Calculated properties

a-Al0.93Si0.07O1.535
functional: r2SCAN+rVV10
remark: a learned potential made the glass
vibrational entropy at 300 K: 1.54 k_B per atom
zero-point energy: 92.6 meV/atom

CaMgF4 in C2/c
functional: r²SCAN
isochoric heat capacity (50 K): 14.4 J/(mol K)
isochoric heat capacity (100 K): 52.8 J/(mol K)
isochoric heat capacity (200 K): 105.0 J/(mol K)
isochoric heat capacity (298 K): 125.4 J/(mol K)
isochoric heat capacity (600 K): 142.8 J/(mol K)
isochoric heat capacity (1000 K): 147.0 J/(mol K)

Zr3Mo2 in R-3m
functional: PBEsol+DMFT
electronic heat capacity coefficient γ: 13.145 mJ/(mol K²)

V4InC2As in P-6m2
functional: PBEsol+DMFT
electronic heat capacity coefficient γ: 14.896 mJ/(mol K²)